Simulation summary

MgMn(SeO4)2 in I-4m2
functional: r2SCAN+U
mean onsite force constant of the magnesium atoms: 69 N/m
mean onsite force constant of the manganese atoms: 114 N/m
mean onsite force constant of the selenium atoms: 946 N/m
mean onsite force constant of the oxygen atoms: 266 N/m